Calculated properties

Ca3Cu4Ga4 (space group I-43m), (100) surface, 11.2 Å film by r2SCAN+D4 → surface energy per unit area 1.43 J/m²
orthorhombic Zn3Zr3Sc2 (space group Immm, no. 71) by r2SCAN → density ρ 5.91 g/cm3
trigonal VPuRbCl6 (space group P-31c, no. 163) by r2SCAN+U → energy above hull (E_hull) 30 meV atom⁻¹, density ρ 3.37 g/cm3
orthorhombic ZnHgSe2 (space group Pna21, no. 33), Se antisite on the Zn site by DD-RSH-CAM → double donor level (+2/+1) above Ev 0.46 eV, double donor level (+2/+1) below Ec 1.00 eV, donor level (+1/0) above Ev 0.52 eV, donor level (+1/0) below Ec 0.94 eV
orthorhombic VScO4 (space group Cmcm, no. 63), Sc antisite on the vanadium site by r2SCAN with HSE06 band edges → unpaired electron number in the q = +4 state 0.00, unpaired electron number in the q = +3 state 1, unpaired electron number in the q = +2 state 0.00, unpaired electron number in the q = +1 state 1, unpaired electron number in the q = 0 state 0.00, unpaired electron number in the q = -2 state 0.00
orthorhombic ZrCd2O4 (space group Pbam, no. 55) by r2SCAN+D3(BJ)-ATM → static relative permittivity 25.1
hexagonal Ru7B3 (space group P63mc, no. 186) by r2SCAN → bare conduction-electron plasma energy Ep 2.67 eV, unscreened plasma energy (minimum over polarisation directions) 2.47 eV, lowest-energy plasmon 8.29 eV, plasmonic figure of merit −ε′/ε″ at 633 nm 0.59, solar absorptance αs (opaque) 30 %, visible light transmittance of a 10 nm film 17 %
monoclinic InCdAgS3 (space group Cm, no. 8) by HSE06 → calculated VBM–CBM gap 1.25 eV
cubic AlIrSc4 (space group F-43m, no. 216), 193Ir Mössbauer spectrum by r2SCAN → δ(Ir) relative to metallic Ir 2.88 mm/s
orthorhombic MgSeO4 (space group Cmcm, no. 63) by r2SCAN → static relative permittivity 6.8
NiTe (space group R-3m) by rVV10 (remark: without LO-TO splitting) → maximum zone-center phonon frequency (no LO-TO splitting) 228 cm^-1
orthorhombic Al7Ni5Ca (space group Imm2, no. 44) by r2SCAN → average volume of calcium atoms by Bader partitioning 12.2 Å³, average volume of nickel atoms by Bader partitioning 19.3 Å³, average volume of aluminum atoms by Bader partitioning 10.2 Å³
tetragonal Ru2AcSi2 (space group I4/mmm, no. 139), 99Ru Mössbauer spectrum by r2SCAN → δ(Ru) relative to metallic Ru -0.32 mm/s, nuclear quadrupole coupling constant of ruthenium 0.43 mm/s, electric field gradient (EFG) Vzz at ruthenium nuclei 5.49 ×10²¹ V/m², (Vxx − Vyy)/Vzz at the Ru site 0.00
MoC0.5P0.5 (space group P-6m2, no. 187), random alloy by r2SCAN → mixing energy 184.2 meV atom⁻¹, regular-solution coefficient of the mixing energy 1.474 eV per shared site, density ρ 7.85 g/cm3, volume expansion relative to Vegard's rule 1.3 %
monoclinic GaCu2Mg3Ca2 (space group Cm, no. 8) by r2SCAN → volume-normalised absorption cross-section of a small spherical particle in water over 400–700 nm 21 μm²/μm³, volume-normalised absorption cross-section of a small spherical particle in water over 700–1350 nm 4.0 μm²/μm³
non-crystalline Al-Ba-O (cation ratio Al:Ba = 68:32) by r2SCAN+rVV10 (remark: a learned potential made the glass) → density ρ 3.95 g/cm3
orthorhombic CuCaAs2 (space group Pnma, no. 62) by r2SCAN → perceptual lightness L* 64, color coordinate a* 0.00, colour coordinate b* -9, C* (CIELAB color) 9
Co2MnGe(100) on top of Mg2NF(001) by r2SCAN+rVV10 → smallest cross-interface atomic separation 1.92 Å, interface dipole 1.81 eV
W4NiGaS8 (space group F-43m) by optB86b-vdW → D(E) averaged from about 0.4 eV below to about 0.4 eV above EF 0.443 states/eV per atom
hexagonal PtScP (space group P-6m2, no. 187) by r2SCAN → lowest Γ-point phonon frequency excluding acoustic modes (imaginary reported as negative) 53.26 cm^-1
tetragonal SiSe2 (space group I4/mcm, no. 140), B dopant on a Si site, at the chemical potential limit most favorable to the defect by r2SCAN+rVV10 with HSE06 band edges → defect formation energy with EF halfway between the VBM and CBM 0.74 eV
monoclinic BiCo2Ti2Sb (space group Pm, no. 6) by r2SCAN → m*h,b 0.91 m₀, hole effective mass mh* at 11° from the (100) normal 1.2 m₀, valence-band hole effective mass at an angle of 11° to c 1.6 m₀
monoclinic HfPt2S6 (space group C2/m, no. 12) by r2SCAN+rVV10 → formation energy from the elements -0.85 eV/atom
La2AgCuO2Se2 (space group P-4m2) by r2SCAN (remark: has imaginary modes) → optical dielectric constant 6.88, refractive index 2.62, birefringence Δn 0.125, sub-bandgap reflectance 0.201, electronic polarizability 24.2 Å³ per formula unit, highest longitudinal-optic (LO) polar mode frequency 532 cm^-1